Computed values

Compound; Space group; Theory; Result
MgW₃N₆; P6₃/mmc; DFT-r2SCAN; bulk modulus B 326 GPa
CsFeS₂; I-42d; DFT-r2SCAN; enthalpy of formation -1.01 eV atom⁻¹
BaYO(BO₃); P-6; DFT-HSE06; computed minimum vertical gap between the valence and conduction bands 5.54 eV
LaRh₂Ge₂; I4/mmm; DFT-r2SCAN; bulk modulus B 125 GPa